First-principles data

Task: estimate the r2SCAN meta-GGA result for FeTiN2 (iron titanium nitride) (Pnma).
Answer: unit cell volume (16 atoms) 174.1 Å³

Q: What does DFT (PBEsol) give for Zn5S2Se2Te (Imm2)?
A: The unit cell volume is 441.4 Å³ and the number of formula units Z is 2.